Calculated properties

Q: What does r2SCAN+rVV10 give for 70.9La₂O₃–29.1HfO₂ glass (mol%) (remark: a learned potential made the glass)?
A: The harmonic heat capacity (500 K) is 0.353 J/(g K) and the harmonic heat capacity (600 K) is 0.360 J/(g K).

Task: estimate the the study of a defect (r2SCAN+rVV10, along one configuration coordinate) result for Pd on Ag's site in KAgMgSnO4 in P21/c.
Answer: room-temperature width of the acceptor's emission band 0.37 eV and defect's Huang-Rhys factor 4.0